Computed values

[r2SCAN+rVV10] monoclinic Bi₃InTe₆ (Pm): mean atomic volume = 35.3 Å3/atom
[r2SCAN meta-GGA] orthorhombic HfCu₇Al₅ (Imm2): partial DOS of Hf 5d states at EF per eV and Hf atom = 0.87, partial DOS of Cu 3d states at EF per eV and Cu atom = 0.092, partial DOS of Al 3p states at EF per eV and Al atom = 0.23
[r2SCAN+U] SrLa3Ti4O12 (P1): elastic stiffness C24 = 6.1 GPa, elastic stiffness C25 = 1.4 GPa, elastic stiffness C26 = 0.6 GPa, elastic stiffness C34 = 0.2 GPa, elastic stiffness C35 = -15.0 GPa, elastic stiffness C36 = 2.7 GPa
[HSE06 with spin–orbit coupling] monoclinic Ba₂Si₃O₈ (P2₁/c), negative charge carriers (e⁻): thermopower S with 1e+18 carriers/cm³ at 300 K = -396 μV K⁻¹, thermopower S with 1e+19 carriers/cm³ at 300 K = -205 μV K⁻¹, thermopower S with 1e+20 carriers/cm³ at 300 K = -68 μV K⁻¹